DFT results

Within PET-OMat, PaHfTc$_2$ (Fm$\bar{3}$m, No. 225) is found to have a thermal pressure coefficient at 300 K from a machine-learning potential of 2.89 MPa/K.

YbAuCd (P$\bar{6}$2m, No. 189) was studied in PET-OMat, where its thermal pressure coefficient at 300 K from a machine-learning potential equals 3.04 MPa/K.